{"compound": "SrSc4S6", "space_group": "Cmcm", "method": "r²SCAN", "absorption of a small sphere in water (400 to 700 nm) [μm²/μm³]": 5.3, "absorption of a small sphere in water (700 to 1350 nm) [μm²/μm³]": 20}
{"compound": "La₂MgSn", "space_group": "Fm-3m, #225", "method": "r²SCAN", "absorption of a small sphere in water (400 to 700 nm) [μm²/μm³]": 15, "absorption of a small sphere in water (700 to 1350 nm) [μm²/μm³]": 5.9}